First-principles data

At the r2SCAN+rVV10 level, Hg3Al2Se6 (R3, rhombohedral) shows a V/N of 27.1 Å³ per atom.

At the PBEsol level, MgH2 (Pnma, orthorhombic) shows a Debye temperature from elastic constants of 711.0 K.

At the PET-OMAD-S (machine-learned potential) level, ZnNbF6 (P312, trigonal) (+0.8% (0001) biaxial strain) shows a lowest zone-center optical phonon frequency (negative if imaginary) of 104.3 cm-1.

According to r2SCAN, Ba3TiSn2O9 (P-3m1) has a number of 5p electrons per tin atom in filled states of 0.9, a Sn 5p-band center vs. VBM (occupied states) of -3.88 eV, a number of 2p electrons per oxygen atom in filled states of 5.2 and an O 2p-band center vs. VBM (occupied states) of -1.79 eV.

At the r2SCAN level, LaAg2Zn (R-3m, rhombohedral) shows a ΔEf of -0.23 eV per atom.

According to r2SCAN + SOC, Ga2Te3 (Imm2, orthorhombic) (remark: The undoped crystal's own electrons and holes change the coefficient by 10 μV/K or more up to 10¹⁸ per cm³ at 600 K and up to 10¹⁹ at 900 K, and the second set's often at heavier doping and lower temperature too. Those values, of which some even have their sign reversed, hang on the gap, and on giving electrons and holes the same relaxation time. r2SCAN usually makes a gap too narrow. HSE06 gives these bands a gap of 0.92 eV) has a S_undoped(300 K) with DOS scattering of -605 μV/K, a S_undoped(600 K) with DOS scattering of -242 μV/K and a S_undoped(900 K) with DOS scattering of -125 μV/K.

According to r2SCAN with HSE06 band edges, sulfur on the oxygen site (S_O) in KPO3 (P2_1/c, monoclinic) (4e site (0.27, 0.55, 0.03)) (remark: further charges may be stable) has an E(2+/0) - E_VBM of 1.39 eV and an E_CBM - E(2+/0) of 5.65 eV.

According to r2SCAN, InAlMo2O8 (P-3m1) has a lowest zone-center optical phonon frequency (negative if imaginary) of 20.52 cm-1, an average high-frequency dielectric constant of 3.490, a long-wavelength refractive index n∞ averaged over polarisation directions of 1.868 and a ne − no of -0.090.

At the r2SCAN+rVV10 level, a (010)-oriented CsSmZnTe3 surface (Cmcm, orthorhombic) (top layer Cs, then 2 Te, from the bulk band edges) (remark: 4f levels left out) shows an E_vac − E_VBM of 3.11 eV.

At the r2SCAN+rVV10 level, C4H12N4O7Zn (P-1, triclinic) shows a mean Zn Bader volume of 10.1 Å³, a mean C Bader volume of 7.5 Å³, a mean O Bader volume of 14.3 Å³, a mean N Bader volume of 8.9 Å³ and a mean H Bader volume of 4.9 Å³.

According to r2SCAN + SOC, Co2ZnIn5 (P4_2/m, tetragonal) has a spin contribution to the magnetization of 0.07 T.

At the HSE06 level, YNiInSi2 (I-4m2, tetragonal) shows a lowest zone-center optical phonon frequency (negative if imaginary) of 83.04 cm-1.

According to r2SCAN, LaNiAuGe2 (P4/nmm, tetragonal) has a mean La Bader volume of 21.0 Å³, a mean Ni Bader volume of 14.7 Å³, a mean Au Bader volume of 21.8 Å³ and a mean Ge Bader volume of 18.1 Å³.

According to r2SCAN+rVV10, melt-quenched amorphous In19.1Zn12.2Zr9.3O59.4 (remark: a learned potential made the glass; this method failed its lab check; its conductivities tend to be low) has a κAF at room temperature of 0.850 W m⁻¹ K⁻¹ and a heat diffusivity at room temperature of 0.334 mm²/s.

At the r2SCAN+rVV10 level, Rb2LiTlTe2 (Ibam, orthorhombic) shows a Te 5s-band center vs. VBM (occupied states) of -10.08 eV, a number of 5p electrons per tellurium atom in filled states of 5.0 and a Te 5p-band center vs. VBM (occupied states) of -1.62 eV.

At the HSE06 level, HfNbMoAl (F-43m) shows a calculated E_gap of 0.00 eV.

At the r2SCAN level, MnPt3O6 (Cmmm, orthorhombic) shows an absolute local spin moment on Mn including SOC of 4.22 μB.

According to r2SCAN, a (0001)-oriented ZnAl2 surface (P-3m1, trigonal) has a surface formation energy of 0.80 J/m2.

According to r2SCAN, ScC (Pnma) has a ratio of absorption cross-section to particle volume for a small sphere suspended in water at wavelengths of 400 to 700 nm of 12 μm²/μm³ and a ratio of absorption cross-section to particle volume for a small sphere suspended in water at wavelengths of 700 to 1350 nm of 8.0 μm²/μm³.

At the HSE06 level, carbon on the oxygen site paired with chlorine on the oxygen site (C_O–Cl_O) in beta-Ga2O3 (remark: C_O–Cl_O(+5) may not be converged; the host may rearrange around C_O–Cl_O(+5)) shows a μ_spin(q = +5) of 0 μB.

According to r2SCAN with HSE06 band edges, hydrogen in an interstitial position (H_i) in Bi6HfO8(PO4)2 (C2, monoclinic) (at the allowed chemical potentials that minimize its formation energy) has a defect formation energy ΔHD,q (q = +1, EF = EV) of -1.63 eV and a defect formation energy ΔHD,q (q = -1, EF = EV) of 5.29 eV.

According to PBEsol, Fe4Ge (I4/m, tetragonal) has a spin-resolved plasma frequency (majority channel) of 3.6 eV, a majority-spin DOS at EF of 0.42 per eV per atom, an e–ph coupling parameter λ_maj of majority-spin electrons of 0.24, a majority-spin transport electron-phonon coupling constant of 0.24, a Drude plasma energy ħω_p in the minority-spin channel of 1.6 eV and a N(EF) for minority spin of 0.23 per eV per atom.

According to HSE06, a sulfur-site vacancy (V_S) in CuScS2 (P3m1, trigonal) (Wyckoff 1c, x = 2/3, y = 1/3, z = 0.14) (remark: further charges may be stable) has an E(2+/0) - E_VBM of 0.65 eV and an E_CBM - E(2+/0) of 1.24 eV.

At the r2SCAN level, BaAlSn3 (Cmcm, orthorhombic) shows a g(EF) of 0.34 per eV per atom.

According to HSE06, GePb3C3Sn (Amm2, orthorhombic) has a V/N of 20.6 Å³ per atom.

According to r2SCAN, a (100)-oriented C15 CaPd2 surface (Fd-3m, cubic) (top layer half a layer of Pd, then Ca) has a change in distance of the outermost Pd atoms from the slab midplane on relaxation of -0.17 Å.

At the r2SCAN+rVV10 shifted to the HSE06 gap level, TlCu2AsCl6 (R-3) shows an ordinary refractive index at 589 nm of 2.42 and a refractive index along the c axis at 589 nm of 2.15.

According to r2SCAN+rVV10, melt-quenched amorphous germanium-silicon-selenium (31 at.% Ge, 35 at.% Si and 34 at.% Se) (remark: a learned potential made the glass) has a density d of 3.99 g/cm³.

According to r2SCAN, YRh7 (Fm-3m, cubic) has a bare intraband plasma frequency ħω_p of 6.73 eV, a ħω of the lowest plasmon of 10.08 eV, a localised surface plasmon Q factor (−ε1/ε2) for 633 nm light of 1.1, an αs (opaque sample) of 20 %, a luminous transmittance of a 10 nm thick film of 17 % and a mean ε2 over 800–2500 nm (interband only, no Drude term) of 82.

According to r2SCAN+U, Ba5Co5O14 (C2, monoclinic) has a mean Bader effective charge QB of Ba of 1.61 e, a mean Bader effective charge QB of Co of 1.60 e and a mean Bader effective charge QB of O of -1.15 e.

At the rSCAN level, Ca4PbSeI2 (P2/m) shows a calculated E_gap of 0.16 eV.

According to HSE06, chromium on the tantalum site (Cr_Ta) in melt-quenched amorphous Ta2O5 (⟨…⟩ over sites) (remark: this method missed its lab check; a learned potential made the glass) has a vertical transition level (+1 → 0) relative to the valence band maximum of 3.05 eV, a vertical (Franck–Condon) +1 → 0 transition level below the CBM of 1.84 eV, a vertical transition level (0 → -1) relative to the valence band maximum of 3.45 eV, a vertical (Franck–Condon) 0 → -1 transition level below the CBM of 1.44 eV, a vertical transition level (-1 → 0) relative to the valence band maximum of 0.54 eV and a vertical (Franck–Condon) -1 → 0 transition level below the CBM of 4.34 eV.